Within r²SCAN, Na3CaOF3 (Pm-3m) is found to have a cell volume V of 101.4 Å³ and a number of formula units Z of 1.
2H-TaS2 was studied in HSE06+D3(BJ), where its cell volume V equals 107.9 Å³, its number of formula units Z equals 2 and its volume per atom equals 17.99 Å³.
B1 InN was studied in GFN1-xTB (tight binding), where its cell volume V (8 atoms) equals 114.7 Å³.
Within PBEsol, BaSrAl3GaO8 (P3) is found to have a cell volume V (14 atoms) of 192.1 Å³.
MoZnInF6 (P312) was studied in PET-OMat-S (machine-learned potential), where its cell volume V equals 161.6 Å³ and its number of atoms in the cell equals 9.
MoWB (P4/mbm) was studied in PBEsol, where its cell volume V (12 atoms) equals 144.4 Å³.
Ba4Mo2SO7 (C2/m) was studied in PBEsol, where its cell volume V (28 atoms) equals 459.3 Å³.
Within r2SCAN+D3(BJ), Ta2NbO6 (P4_2/mnm) is found to have a cell volume V of 211.3 Å³, a number of atoms in the cell of 18 and a volume per atom of 11.74 Å³.
NaLi3ZrSe2S2 (Cmm2) was studied in vdW-DF-cx, where its cell volume V equals 478.9 Å³ and its number of atoms in the cell equals 18.
Within r²SCAN, hcp Cd is found to have a cell volume V (2 atoms) of 44.39 Å³.
GaSb3As4 (P-3m1) was studied in HSE06, where its cell volume V equals 185.8 Å³, its number of atoms in the cell equals 8 and its volume per atom equals 23.22 Å³.
ordered Mg0.8Cd0.2S (R3m) was studied in r²SCAN, where its cell volume V (hexagonal axes) equals 696.6 Å³ and its number of atoms in the cell equals 30.
Y6Ni2Li3CuAl6 (P-6) was studied in PBEsol, where its cell volume V (Z = 1) equals 347.2 Å³.
C14H18Br2At2N2 (P-1) was studied in PBEsol, where its cell volume V (38 atoms) equals 502.1 Å³.
Au4PbSnP4 (Amm2) was studied in PET-OMat-S (machine-learned potential), where its cell volume V equals 427.6 Å³, its number of atoms in the cell equals 20 and its volume per atom equals 21.38 Å³.
AlAsCl8 (F-43m) was studied in r2SCAN+D4, where its cell volume V equals 1165 Å³, its number of formula units Z equals 4 and its volume per atom equals 29.13 Å³.